formula & space group & functional & computed band gap [eV] & experiment \\
\hline
ZnHgMg$_{2}$Te$_{4}$ & I$\bar{4}$2m & HSE06 hybrid DFT & 1.9 & - \\
Ce3CuGeS7 & P63 & HSE06 hybrid DFT & 2.6 & - \\
Hf4Nb4Ni3Pd & I4mm & HSE06 hybrid DFT & 0.0 & - \\
BaTa36Re10P4 & P4/mmm & r2SCAN+rVV10 & 0.0 & - \\
FeGeOTe & P2$_{1}$2$_{1}$2$_{1}$ & r2SCAN meta-GGA & 0.2 & - \\
K$_{2}$SiSeS$_{2}$ & C2/m & HSE06 hybrid DFT & 3.5 & - \\
Ti$_{4}$BiS$_{8}$ & C2 & r2SCAN meta-GGA & 0.2 & - \\
Ge$_{2}$O$_{3}$ & R$\bar{3}$ & DSH & 4.7 & - \\
tetrapotassium hexaniobate & Pna2$_{1}$ & HSE06 hybrid DFT & 4.4 & band gap 3.5 eV (layered compound) \\
Cu$_{3}$AgI$_{4}$ & R3m & HSE06 with spin-orbit coupling & 2.2 & - \\
SnAcKS$_{4}$ & P2$_{1}$/m & HSE06 hybrid DFT & 3.2 & - \\
elemental chromium & Im$\bar{3}$m & SCAN & 0.0 & band gap 0 eV (bcc, a metal, no gap) \\